## Ca2Co4B4ON in Cmmm, -1.2% uniaxial strain along [100]
DFT (r2SCAN) results
lattice constant a: 4.820 Å
lattice constant b: 10.36 Å
lattice constant c: 4.886 Å
density: 5.299 g/cm³
mean distance to the nearest neighbour: 1.823 Å
shortest distance from O to its first shell of neighbours: 1.565 Å

## corundum-type diindium trioxide, +2.25% [1-100]/[11-20] shear strain
DFT (r2SCAN) results
mean electron mass: 0.19 electron masses
measured: unstrained In2O3 (Ia-3): electron mass = 0.3 m_e (crystalline)

## C7H2BrCl2N in #14
hybrid DFT (HSE06) results
calculated least direct gap: 4.24 eV
calculated band gap with spin-orbit coupling: 4.23 eV

## La6CO3N2 in #12
DFT (r2SCAN) results
electrons per atom (filled shells, O 2p): 4.8
band centre from the Fermi level (filled shells, O 2p): -4.68 eV
electrons per atom (filled shells, N 2p): 4.0
band centre from the Fermi level (filled shells, N 2p): -2.71 eV

## cubic BN(110)/GeS(100) stack
r²SCAN+rVV10 with HSE06 band edges results
valence offset (film less substrate): -2.77 eV
conduction offset (film less substrate): 1.33 eV

## FeP2(010)/Si2CN4(100) stack
r²SCAN+rVV10 with HSE06 band edges results
valence offset (film less substrate): 1.44 eV
conduction offset (film less substrate): -2.71 eV

## ZrIrBi in #216
DFT (LDA) results
energy of formation: -0.70 eV per atom

## Tl3TbEr2Te6 in #12
hybrid DFT (HSE06) results
remark: 4f levels left out
calculated least direct gap: 1.55 eV
calculated band gap with spin-orbit coupling: 0.83 eV
calculated least direct gap with spin-orbit coupling: 1.30 eV

## YWN3 in #15, Cr_W
hybrid DFT (HSE06) results
transition level above valence band (0/-1): 1.97 eV
transition level below conduction band (0/-1): 1.41 eV
transition level above valence band (-1/-2): 2.55 eV
transition level below conduction band (-1/-2): 0.83 eV

## SrCaFeGeO6 in #216, same cell size and shape as SrCaFeSnO6
AM05 results
net moment: 0.40 μB per atom

## Ba4Zr3S10 in #139
r²SCAN+SOC results
remark: The undoped crystal's own electrons and holes change the coefficient by 10 μV/K or more up to 10¹⁸ per cm³ at 600 K and up to 10¹⁹ at 900 K, and the second set's often at heavier doping and lower temperature too. Those values, of which some even have their sign reversed, hang on the gap, and on giving electrons and holes the same relaxation time. r2SCAN usually makes a gap too narrow. HSE06 gives these bands a gap of 1.18 eV
undoped Seebeck coefficient (a, 600 K): -504 μV/K
undoped Seebeck coefficient (a, 900 K): -337 μV/K

## TiTa3C4 in #221
DFT (r2SCAN) results
bulk modulus: 323 GPa

## Ba4Cu3O6Se in #229
DFT (r2SCAN) results
states at the Fermi level: 0.16 per eV per atom

## Fe3Al2Si4 in #63
r²SCANh results
energy of formation: -0.10 eV per atom

## Ce4TiO4Se4 in #12
DFT (r2SCAN) results
plasma frequency: 0.46 eV
rms Fermi velocity: 0.45 ×10⁵ m/s
resistivity times mean free path: 145 ×10⁻¹⁶ Ω m²
lowest plasma frequency: 0.24 eV
highest plasma frequency: 0.67 eV
resistivity times mean free path along best axis: 90.4 ×10⁻¹⁶ Ω m²

## YAuGa2 in #63
DFT (r2SCAN) results
bulk modulus: 100 GPa

## ZrNbGe2Sb2 in #99, -3% biaxial strain parallel to (001)
DFT-PBEsol results
volume: 18.8 Å³ per atom

## B19 MoRh, +1.5% [100]/[001] shear strain
DFT (r2SCAN) results
lowest optical phonon at the zone centre (negative if imaginary): 89.99 cm⁻¹

## Au6GeBi2 in #164
PET-OMat-S (machine-learned potential) results
remark: doubtful: it relaxed to a cell whose proportions differ from the given one's by over 8%
bulk modulus: 97 GPa

## beta-anhydrous magnesium sulfate, Li_Mg
hybrid DFT (HSE06) results
remark: further charges may be stable
transition level above valence band (0/-1): 0.67 eV
transition level below conduction band (0/-1): 7.17 eV

## PtTi3S8 in #166, hole-type charge carriers
HSE06+SOC results
Seebeck coefficient at 600 K (doping 1e+18 per cm³): 575 μV/K
Seebeck coefficient at 600 K (doping 1e+19 per cm³): 383 μV/K
Seebeck coefficient at 600 K (doping 1e+20 per cm³): 206 μV/K
Seebeck coefficient at 600 K (doping 1e+21 per cm³): 69 μV/K

## Bi10O12(SeO4)3 in #5
r²SCAN shifted to the HSE06 gap+SOC results
onset of direct absorption at 1 per μm: 3.81 eV
calculated onset above band gap: 0.18 eV
onset of direct absorption at 10 per μm: 4.17 eV
direct absorption at 589 nm: 0.00 per μm
efficiency of an ideal solar cell 0.5 μm thick by direct absorption: 0.4 %

## LaTaO4(001) on a ZnAs(010) substrate
r²SCAN+rVV10 results
work of separation: 0.85 J/m²
shortest distance across: 1.91 Å
interface dipole: -0.89 eV

## Mg3Rh2IrSn3 in #189
DFT (r2SCAN) results
reflectance (450 nm): 38 %
reflectance (550 nm): 46 %
reflectance (633 nm): 48 %
reflectance (650 nm): 49 %

## GaInO3 in #160
DFT-PBEsol results
remark: doubtful: the cell is unstable against strain in DFT
elastic constant C11: 140.3 GPa
elastic constant C12: 184.4 GPa
elastic constant C13: 122.6 GPa
elastic constant C33: 166.3 GPa
elastic constant C44: 28.89 GPa

## Pnma SrCaSi(101) on P63/mmc BaAgP(10-10)
r²SCAN+rVV10 with HSE06 band edges results
valence offset (film less substrate): -0.430 eV
conduction offset (film less substrate): -0.324 eV

## NbAgAu in #129
DFT (r2SCAN) results
resistivity times mean free path along worst axis: 22.4 ×10⁻¹⁶ Ω m²

## Ba5B4O10F2 in C2/c
DFT (r2SCAN) results
elastic constant (C11): 91.9 GPa
elastic constant (C12): 53.3 GPa
elastic constant (C13): 47.9 GPa
elastic constant (C22): 125 GPa
elastic constant (C23): 57.4 GPa
elastic constant (C33): 94.2 GPa

## La2AgAuO4 in #2
hybrid DFT (HSE06) results
calculated band gap: 2.99 eV

## CaMgBi2 in #129
r²SCAN+rVV10 results
states at the Fermi level per eV per atom of its element (Ca 3d): 0.30
states at the Fermi level per eV per atom of its element (Bi 6s): 0.013
states at the Fermi level per eV per atom of its element (Bi 6p): 0.30

## La2ZnPtO6 in #148
DFT (r2SCAN) results
volume: 12.5 Å³ per atom

## InCrO3 in #148, at T = 300 K
r²SCAN+U results
lattice thermal conductivity: 15 W/(m K)
isotopically pure lattice thermal conductivity: 15 W/(m K)
lattice thermal conductivity in 100 nm grains: 7.1 W/(m K)
lattice thermal diffusivity: 5.5 mm²/s
isochoric heat capacity: 2.78 MJ/(m³ K)
heat capacity weighted anharmonic linewidth percent of frequency: 1.1